DFT results

formula; space group; theory; result
Ag2NpRb2Se4; C2/m; r2SCAN+rVV10; "shortest Ag–Se bond length 2.63 Å; shortest Np–Se bond length 2.84 Å; shortest Rb–Se bond length 3.45 Å"
F6HfSn; Fm-3m; r2SCAN; "shortest Hf–F bond length 2.00 Å; shortest Sn–F bond length 2.40 Å"